Calculated properties

[DFT (r2SCAN)] cubic perovskite CsEuF3: stiffness coefficient c11 = 102 GPa, stiffness coefficient c12 = 17.9 GPa, stiffness coefficient c44 = 12.5 GPa
[r2SCAN+U] MnCr2SnO6 (space group R3): stiffness coefficient c15 = 0.3 GPa
[r2SCAN+U] manganese iron cyclotetraphosphate (space group C2/c): stiffness coefficient c46 = -8.4 GPa
[DFT (r2SCAN)] RbMgBO3 (space group P2_13): stiffness coefficient c11 = 92.9 GPa, stiffness coefficient c12 = 46.4 GPa, stiffness coefficient c44 = 30.5 GPa
[DFT (r2SCAN)] SrMnAl11 (space group C2/m): stiffness coefficient c46 = -5.9 GPa
[DFT (r2SCAN)] BaCuBS3 (space group C2/m): stiffness coefficient c44 = 2.6 GPa, stiffness coefficient c55 = 7.0 GPa, stiffness coefficient c66 = 18.6 GPa, stiffness coefficient c15 = -3.3 GPa, stiffness coefficient c25 = 0.0 GPa, stiffness coefficient c35 = -8.1 GPa
[DFT (r2SCAN)] Mg7Bi (space group Fm-3m): stiffness coefficient c11 = 65.9 GPa, stiffness coefficient c12 = 29.5 GPa, stiffness coefficient c44 = 22.5 GPa
[r2SCAN+U] ScV2O6 (space group Cm): stiffness coefficient c44 = 60.1 GPa, stiffness coefficient c55 = 48.6 GPa, stiffness coefficient c66 = 27.1 GPa, stiffness coefficient c15 = -35.2 GPa, stiffness coefficient c25 = 7.4 GPa, stiffness coefficient c35 = -41.9 GPa
[DFT (r2SCAN)] TiNbMnRu (space group P4mm): stiffness coefficient c11 = 442 GPa, stiffness coefficient c12 = 115 GPa, stiffness coefficient c13 = 122 GPa, stiffness coefficient c33 = 443 GPa, stiffness coefficient c44 = 78.2 GPa, stiffness coefficient c66 = 87.1 GPa
[r2SCAN+rVV10] UO2(C2O4)·3H2O (space group P2_1/c): stiffness coefficient c11 = 22.9 GPa, stiffness coefficient c12 = 10.6 GPa, stiffness coefficient c13 = 15.0 GPa, stiffness coefficient c22 = 33.6 GPa, stiffness coefficient c23 = 15.6 GPa, stiffness coefficient c33 = 22.3 GPa
[DFT (r2SCAN)] Ca3Au2Sb (space group P-3m1): stiffness coefficient c11 = 85.3 GPa, stiffness coefficient c12 = 36.4 GPa, stiffness coefficient c13 = 33.0 GPa, stiffness coefficient c33 = 48.9 GPa, stiffness coefficient c44 = 23.7 GPa, stiffness coefficient c14 = -1.0 GPa
[r2SCAN+U] Ca2CrRuO6 (space group P2_1/c): stiffness coefficient c46 = 1.6 GPa
[r2SCAN+rVV10] Sb3Se4 (space group C2/m): stiffness coefficient c11 = 48.3 GPa, stiffness coefficient c12 = 27.6 GPa, stiffness coefficient c13 = 34.3 GPa, stiffness coefficient c22 = 68.4 GPa, stiffness coefficient c23 = 23.7 GPa, stiffness coefficient c33 = 45.9 GPa
[r2SCAN+U] PrMnGeO5 (space group P-1): stiffness coefficient c44 = 51.9 GPa, stiffness coefficient c55 = 66.3 GPa, stiffness coefficient c66 = 55.9 GPa, stiffness coefficient c14 = 4.6 GPa, stiffness coefficient c15 = -0.6 GPa, stiffness coefficient c16 = -22.4 GPa
[DFT (r2SCAN)] Ni3Pt (space group P6_3/mmc): stiffness coefficient c11 = 339 GPa, stiffness coefficient c12 = 158 GPa, stiffness coefficient c13 = 126 GPa, stiffness coefficient c33 = 356 GPa, stiffness coefficient c44 = 58.2 GPa
[DFT (r2SCAN)] Ba3Al2Sn4 (space group C2/m): stiffness coefficient c11 = 52.1 GPa, stiffness coefficient c12 = 34.3 GPa, stiffness coefficient c13 = 16.2 GPa, stiffness coefficient c22 = 80.9 GPa, stiffness coefficient c23 = 14.5 GPa, stiffness coefficient c33 = 84.7 GPa